Computed values

Crystal & Functional & Specific interface energy γ$_{i}$ [J/m2] \\
\hline
Sm/CdS (0001) stack & r2SCAN & -3.96 \\